Formula  Space group  Theory  Result
scheelite-type PbMoO4  -  HSE06  unit cell volume 363.8 Å³; number of formula units Z 4
ZnAl6SnN8  #111  r²SCAN  cell volume 178.3 Å³; number of formula units Z 1
GaBr3  #14  HSEsol  unit cell volume (Z = 4) 558.2 Å³
NiPtAl2  #123  GGA-PBEsol  unit cell volume 52.59 Å³; number of atoms in the cell 4; volume per atom 13.15 Å³
CuPt-ordered InGaSb2  -  PBE+D3(BJ)  volume of the conventional unit cell (hexagonal axes, 12 atoms) 388.2 Å³; volume per atom 32.35 Å³
L12 LuPd3  -  GGA-PBE  unit cell volume 68.36 Å³; number of atoms in the cell 4
GaIn4P2As3  #44  LDA  volume of the unit cell 507.9 Å³; number of formula units Z 2; volume per atom 25.40 Å³
Hf5Ti3Ru2  #1  PET-MAD-S 1.6 (machine-learned potential)  conventional cell volume (10 atoms) 185.7 Å³
Ti8Fe3Ni  P422  PET-OMat-S (machine-learned potential)  unit cell volume (Z = 1) 179.8 Å³
TlPtSe  #12  r2SCAN+rVV10  cell volume 295.7 Å³; number of formula units Z 4; volume per atom 24.64 Å³
Ga3In2Bi5  #119  LDA  conventional cell volume 659.0 Å³; number of atoms in the cell 20; volume per atom 32.95 Å³
MgK2ZnH5F  #107  r2SCAN+D4  conventional cell volume 242.2 Å³; number of formula units Z 2
Rb4Au4Se2TeS  Imm2  LDA  unit cell volume 722.6 Å³; number of atoms in the cell 24
BaCuHSe  P4/nmm  r2SCAN+rVV10  unit cell volume (8 atoms) 159.4 Å³
famatinite Cu3SbS4  I-42m  r2SCAN+rVV10  volume of the unit cell 305.8 Å³; number of formula units Z 2
Mg24Pt16Zn9  R3m  r²SCAN  unit cell volume (hexagonal axes, Z = 3) 2500 Å³
Ca3Sc2Si3O12  #230  r²SCAN  unit cell volume 1835 Å³; number of formula units Z 8; volume per atom 11.47 Å³
SrSn2O5  #15  r²SCAN  volume of the unit cell 470.4 Å³; number of formula units Z 4
CoNiCu6  #160  PET-OMat-S (machine-learned potential)  cell volume (hexagonal axes, 24 atoms) 276.7 Å³
Al3PAsSb  #156  MACE-MPA-0 (machine-learned potential)  cell volume V 145.2 Å³; number of formula units Z 1
AuBr3  #166  GGA-PBEsol  cell volume V (hexagonal axes) 352.9 Å³; number of formula units Z 3
LiCa2CuSb4  #115  r2SCAN+rVV10  conventional cell volume 193.1 Å³; number of formula units Z 1
Ca2ScNbO6  #225  r²SCAN  unit cell volume 512.8 Å³; number of formula units Z 4
Cs2CdSeSO6  R3m  GGA-PBEsol  volume of the conventional unit cell (hexagonal axes, 33 atoms) 591.7 Å³